Crystal	Space group	Theory	Unit cell volume (Z = 1) [Å³]
Pd$_3$Ag$_5$Cd$_8$	P4/mmm, No. 123	DFT-r2SCAN	288.6